DFT results

Formula & Space group & Method & Result & experimental value \\
\hline
C20H16N2O2 & P-1, No. 2 & r2SCAN+rVV10 & energy separation ΔE to the next valence band 0.24 eV & - \\
SrBi2O4 & C2/m & LDA & electron effective mass 0.44 m_e & - \\
InGa3Sn3 & R-3, No. 148 & r2SCAN & size of the Ga NMR quadrupolar coupling CQ 15.4 MHz; highest Ga NQR frequency 8.87 MHz; Vzz(Sn) 2.33 ×10²¹ V/m²; asymmetry parameter of the electric field gradient at Sn 0.80 & - \\
LiPd2Au5 & I4/mmm, No. 139 & r2SCAN & free-carrier plasma energy without interband screening 6.40 eV; smallest principal Drude plasma energy ħω_p 6.05 eV; −ε′/ε″ (633 nm) 0.71; fraction of incident sunlight absorbed by an opaque specimen 31 %; VLT (10 nm film) 32 %; width of the hyperbolic region 0.00 eV & - \\
Mn2Au3Al3 & P63/mcm, No. 193 & r2SCAN & E_form -0.4 eV atom⁻¹ & - \\
Fe2Ni3Rh4 & C2/m, No. 12 & HSE06 & theoretical bandgap energy 0.0 eV & - \\
gamma′-Fe4N & Pm-3m, No. 221 & PBE+D3 & spin moment per Fe atom 2.97 μ_B & ordered moment = 2 μB (perovskite type, for Fe, Fe(f) site) \\
SrCoSeO6 & C2, No. 5 & r2SCAN+U & electron effective mass m* along a direction tilted 7° from the reciprocal axis a* 4.3 m_e; conduction-band effective mass at 7° from the c axis 19 m_e; electron effective mass along the b axis 49 m_e & - \\